Simulation summary

crystal & symmetry & system & theory & result \\
\hline
NiAs-type TiTe & P63/mmc & at 3 GPa & TASK & electronic density of states near the Fermi level (within about 0.2 eV) 0.639 states/eV per atom; mean Fermi velocity ⟨v$_F$⟩ 2.193 10⁵ m/s \\
HfPt3B & Pm-3m & - & r²SCAN & electronic density of states near the Fermi level (within about 0.2 eV) 0.726 states/eV per atom \\
SnSi3 & P-6m2 & +1% uniaxial strain along [0001], other dimensions held & GGA-PBEsol & electronic density of states near the Fermi level (within about 0.2 eV) 0.124 states/eV per atom; E$_{strain}$ 1.193 meV per atom; tension-positive uniaxial stress 1.611 GPa \\
ScPdIn2 & - & (001) film, about 11 Å thick (on the ordered crystal's own axes) & optB88-vdW & electronic density of states near the Fermi level (within about 0.2 eV) 0.624 states/eV per atom \\